Calculated properties

RbPrS₂ (R3̄m, #166) by DFT (PBEsol) (remark: other calculations of this phase find no net moment) => magnetic moment 2.0 μB per formula unit